CH5NTeZn [Pbca]; r²SCAN+rVV10; N–H nearest-neighbor distance 1.02 angstrom; H–C nearest-neighbor distance 1.09 angstrom; N–Zn nearest-neighbor distance 2.09 angstrom; Zn–Te nearest-neighbor distance 2.63 angstrom